Simulation summary

Formula  Space group  Method  Energy above hull [meV/atom]  Cohesive energy [eV/atom]  States at Fermi level [per eV per atom]  Unenhanced Sommerfeld coefficient [mJ/(mol K²)]  Density [g/cm³]
La3Ag2Al7  #166  DFT (r2SCAN)  0.0  4.05  0.41  11.6  5.38